{"formula": "PtAuBi6", "sg": "R-3", "xc": "r2SCAN+rVV10", "Vzz at the Bi nucleus [×10²¹ V/m²]": -18.8, "quadrupole asymmetry parameter for bismuth": 0.69, "magnitude of the Bi quadrupole coupling constant [MHz]": 192, "highest pure quadrupole resonance frequency of bismuth [MHz]": 30.6}